DFT results

DFT (r2SCAN) run on Hf2PtAl3 (Cmmm) finished: conventional cell volume = 205.9 Å³, number of atoms in the cell = 12
r2SCAN+rVV10 run on Ag2HgSnTe4 (I-4) finished: volume of the conventional unit cell (16 atoms) = 533.4 Å³